First-principles data

crystal; space group; method; result
Cu1 Ge2 Sr3; Pnma, No. 62; r2SCAN meta-GGA; "mean Bader charge on strontium atoms 1.31 e; mean Bader charge on copper atoms -0.52 e; mean Bader charge on germanium atoms -1.71 e"
Na1 Pa2 Rb3 Te6; C2/m, No. 12; r²SCAN+rVV10; "mean Bader charge on rubidium atoms 0.78 e; mean Bader charge on sodium atoms 0.86 e; mean Bader charge on protactinium atoms 1.94 e; mean Bader charge on tellurium atoms -1.18 e"
N2 O6 Pd1; P2_1/c, No. 14; r²SCAN+rVV10; "mean Bader charge on palladium atoms 1.06 e; mean Bader charge on nitrogen atoms 0.90 e; mean Bader charge on oxygen atoms -0.48 e"
O7 Rh2 Sc2; Fd-3m, No. 227; r2SCAN meta-GGA; "mean Bader charge on scandium atoms 2.15 e; mean Bader charge on rhodium atoms 1.68 e; mean Bader charge on oxygen atoms -1.09 e"
Ag1 Ti2 V1; P4/mmm, No. 123; r2SCAN meta-GGA; "mean Bader charge on titanium atoms 0.82 e; mean Bader charge on vanadium atoms -0.57 e; mean Bader charge on silver atoms -1.08 e"
Ba1 Ga1 Pd1 Pt1; R3m, No. 160; r2SCAN meta-GGA; "mean Bader charge on barium atoms 1.29 e; mean Bader charge on palladium atoms -0.60 e; mean Bader charge on platinum atoms -1.09 e; mean Bader charge on gallium atoms 0.41 e"
YScZn6; P4/mmm; r2SCAN meta-GGA; "mean Bader charge on yttrium atoms 1.48 e; mean Bader charge on scandium atoms 1.41 e; mean Bader charge on zinc atoms -0.48 e"
Ge1 Ir1 Te4; C2/m, No. 12; r²SCAN+rVV10; "mean Bader charge on germanium atoms 0.36 e; mean Bader charge on iridium atoms -0.36 e; mean Bader charge on tellurium atoms 0.00 e"